With r²SCAN, we obtain for N on O's site next to Si on Hf's site in HfO2 in Pca21 (remark: some electrons of N_O–Si_Hf(-2) may be the host's own) a (-1/-2) defect level above the top of the valence band of 4.46 eV.